DFT results

We ran HSE on CrInCs$_2$Cl$_6$ in Fm$\bar{3}$m (remark: not the ground state) and found that its unit cell volume (Z = 4) is 1255 Å³.
When InIrZrMg in F$\bar{4}$3m is calculated with r²SCAN, the unit cell volume (16 atoms) is 287.1 Å³.
When Ni$_9$Mg$_2$O$_{13}$ in C2/m is calculated with PBE+U, the unit cell volume is 456.5 Å³ and the number of atoms in the cell is 48.
We ran r²SCAN on Zn$_3$CdSeTe$_3$ in Amm2 and found that its unit cell volume is 457.9 Å³, its number of formula units Z is 2 and its volume per atom is 28.62 Å³.
We ran PET-OMat-S (machine-learned potential) on tantalum tetratelluride in P4/mcc and found that its unit cell volume is 299.9 Å³ and its number of formula units Z is 2.
We ran r²SCAN+U on MnOsSb2O6 in P21/c and found that its unit cell volume is 249.4 Å³, its number of formula units Z is 2 and its volume per atom is 12.47 Å³.
We ran PBEsol+U on Hf2FePtSb2 in I-42d and found that its unit cell volume is 462.3 Å³ and its number of atoms in the cell is 24.
We ran GGA-PBEsol on antifluorite magnesium plumbide and found that its unit cell volume is 318.3 Å³ and its number of formula units Z is 4.
We ran vdW-DF-cx on AlB2-type vanadium diboride and found that its unit cell volume is 23.43 Å³ and its number of atoms in the cell is 3.
We ran MACE-MPA-0 (machine-learned potential) on Ba$_2$Cs$_2$PAs in P4mm and found that its unit cell volume is 265.1 Å³, its number of formula units Z is 1 and its volume per atom is 44.19 Å³.
We ran rev-vdW-DF2 on HfWVTe₆ in P3m1 and found that its unit cell volume is 238.4 Å³ and its number of formula units Z is 1.
When Y2VAsO8 in I-4m2 is calculated with GGA-PBEsol, the unit cell volume (Z = 2) is 313.9 Å³.